First-principles data

orthorhombic Ba3Al2Sn2 (space group No. 71)
functional: DFT (r2SCAN)
square root of the per-axis mean-square displacement (MSD) of Ba at 0 K: 0.042 Å
square root of the per-axis mean-square displacement (MSD) of Al at 0 K: 0.060 Å
square root of the per-axis mean-square displacement (MSD) of Sn at 0 K: 0.042 Å

triclinic CuMn2(PO4)3 (space group No. 2)
functional: r2SCAN+U
square root of the per-axis mean-square displacement (MSD) of Cu at 0 K: 0.045 Å
square root of the per-axis mean-square displacement (MSD) of Mn at 0 K: 0.038 Å
square root of the per-axis mean-square displacement (MSD) of P at 0 K: 0.039 Å
square root of the per-axis mean-square displacement (MSD) of O at 0 K: 0.060 Å

orthorhombic AgCu2PS4 (space group No. 31)
functional: DFT (r2SCAN)
square root of the per-axis mean-square displacement (MSD) of Ag at 0 K: 0.053 Å
square root of the per-axis mean-square displacement (MSD) of Cu at 0 K: 0.054 Å
square root of the per-axis mean-square displacement (MSD) of P at 0 K: 0.046 Å
square root of the per-axis mean-square displacement (MSD) of S at 0 K: 0.051 Å

monoclinic Sr5Cr3O12F (space group No. 4)
functional: r2SCAN+U
square root of the per-axis mean-square displacement (MSD) of Sr at 0 K: 0.043 Å
square root of the per-axis mean-square displacement (MSD) of Cr at 0 K: 0.040 Å
square root of the per-axis mean-square displacement (MSD) of O at 0 K: 0.067 Å
square root of the per-axis mean-square displacement (MSD) of F at 0 K: 0.075 Å

CoGeTeO6 (space group P-31c)
functional: r2SCAN+U
square root of the per-axis mean-square displacement (MSD) of Co at 0 K: 0.042 Å
square root of the per-axis mean-square displacement (MSD) of Ge at 0 K: 0.034 Å
square root of the per-axis mean-square displacement (MSD) of Te at 0 K: 0.028 Å
square root of the per-axis mean-square displacement (MSD) of O at 0 K: 0.051 Å

orthorhombic ZnAlCrS4 (space group No. 74)
functional: DFT (r2SCAN)
square root of the per-axis mean-square displacement (MSD) of Zn at 0 K: 0.045 Å
square root of the per-axis mean-square displacement (MSD) of Al at 0 K: 0.051 Å
square root of the per-axis mean-square displacement (MSD) of Cr at 0 K: 0.041 Å
square root of the per-axis mean-square displacement (MSD) of S at 0 K: 0.047 Å

monoclinic Ag3FeV2O8 (space group No. 15)
functional: r2SCAN+U
square root of the per-axis mean-square displacement (MSD) of Ag at 0 K: 0.052 Å
square root of the per-axis mean-square displacement (MSD) of Fe at 0 K: 0.042 Å
square root of the per-axis mean-square displacement (MSD) of V at 0 K: 0.040 Å
square root of the per-axis mean-square displacement (MSD) of O at 0 K: 0.063 Å

tetragonal AgInSiSe4 (space group No. 82)
functional: r2SCAN+rVV10
square root of the per-axis mean-square displacement (MSD) of Ag at 0 K: 0.054 Å
square root of the per-axis mean-square displacement (MSD) of In at 0 K: 0.043 Å
square root of the per-axis mean-square displacement (MSD) of Si at 0 K: 0.050 Å
square root of the per-axis mean-square displacement (MSD) of Se at 0 K: 0.047 Å

MnTa2O6 (space group Pbcn)
functional: r2SCAN+U
square root of the per-axis mean-square displacement (MSD) of Mn at 0 K: 0.043 Å
square root of the per-axis mean-square displacement (MSD) of Ta at 0 K: 0.027 Å
square root of the per-axis mean-square displacement (MSD) of O at 0 K: 0.054 Å

Ba3ZnSb2O9 (space group P63/mmc)
functional: DFT (r2SCAN)
square root of the per-axis mean-square displacement (MSD) of Ba at 0 K: 0.038 Å
square root of the per-axis mean-square displacement (MSD) of Zn at 0 K: 0.042 Å
square root of the per-axis mean-square displacement (MSD) of Sb at 0 K: 0.030 Å
square root of the per-axis mean-square displacement (MSD) of O at 0 K: 0.062 Å

rhombohedral La3BiS6 (space group No. 148)
functional: r2SCAN+rVV10
square root of the per-axis mean-square displacement (MSD) of La at 0 K: 0.038 Å
square root of the per-axis mean-square displacement (MSD) of Bi at 0 K: 0.036 Å
square root of the per-axis mean-square displacement (MSD) of S at 0 K: 0.056 Å

tetragonal NdBi2O4Cl (space group No. 123)
functional: DFT (r2SCAN)
square root of the per-axis mean-square displacement (MSD) of Nd at 0 K: 0.032 Å
square root of the per-axis mean-square displacement (MSD) of Bi at 0 K: 0.030 Å
square root of the per-axis mean-square displacement (MSD) of O at 0 K: 0.056 Å
square root of the per-axis mean-square displacement (MSD) of Cl at 0 K: 0.068 Å

triclinic Rb2Li2GeO4 (space group No. 2)
functional: DFT (r2SCAN)
square root of the per-axis mean-square displacement (MSD) of Rb at 0 K: 0.052 Å
square root of the per-axis mean-square displacement (MSD) of Li at 0 K: 0.080 Å
square root of the per-axis mean-square displacement (MSD) of Ge at 0 K: 0.039 Å
square root of the per-axis mean-square displacement (MSD) of O at 0 K: 0.064 Å

hexagonal perovskite Ba3MgIr2O9
functional: DFT (r2SCAN)
square root of the per-axis mean-square displacement (MSD) of Ba at 0 K: 0.036 Å
square root of the per-axis mean-square displacement (MSD) of Mg at 0 K: 0.050 Å
square root of the per-axis mean-square displacement (MSD) of Ir at 0 K: 0.026 Å
square root of the per-axis mean-square displacement (MSD) of O at 0 K: 0.058 Å

rhombohedral Sr6BiFe(BO3)6 (space group No. 148)
functional: r2SCAN+U
square root of the per-axis mean-square displacement (MSD) of Sr at 0 K: 0.041 Å
square root of the per-axis mean-square displacement (MSD) of Bi at 0 K: 0.031 Å
square root of the per-axis mean-square displacement (MSD) of Fe at 0 K: 0.039 Å
square root of the per-axis mean-square displacement (MSD) of B at 0 K: 0.053 Å
square root of the per-axis mean-square displacement (MSD) of O at 0 K: 0.061 Å

orthorhombic V2B3 (space group No. 63)
functional: DFT (r2SCAN)
square root of the per-axis mean-square displacement (MSD) of V at 0 K: 0.034 Å
square root of the per-axis mean-square displacement (MSD) of B at 0 K: 0.051 Å